C2H6IBi (space group Pbca); r2SCAN+D3(BJ)-ATM; unit cell volume 1218 Å³; number of formula units Z 8
MgTaNbO6 (space group P-31c); r2SCAN meta-GGA; unit cell volume (18 atoms) 209.5 Å³; volume per atom 11.64 Å³